At the DFT (PBEsol) level, the (110) face of cubic Ni2AuBi in Fm-3m (6.7 Å thin film) shows an E_surf of 0.90 J/m^2. At the MACE-MPA-0 (machine-learned potential) level, the (11-20) face of hexagonal CoCu in P-6m2 (6.2 Å thin film) shows an E_surf of 1.82 J/m^2. According to r2SCAN meta-GGA, the (111) face of C15 HfV2 has an E_surf of 2.09 J/m^2. At the r²SCAN+rVV10 level, the (201) surface of RaAuAs in Cmcm shows an E_surf of 0.69 J/m^2. According to DFT (PBEsol), the (100) face of orthorhombic BaSi in Cmcm (9.9 Å thin film) has an E_surf of 0.84 J/m^2. According to r2SCAN meta-GGA, the (10-17) surface of LaThN2 in R-3m has an E_surf of 1.14 J/m^2. According to DFT-LDA, the (11-20) face of trigonal InGaAlAs3 in P3m1 (4.1 Å thin film) (remark: doubtful: it includes the strain energy of another functional's geometry) has an E_surf of 0.65 J/m^2. At the DFT (PBE) level, the (100) face of tetragonal LiBGeO4 in I-4 (9.1 Å thin film) shows an E_surf of 1.43 J/m^2.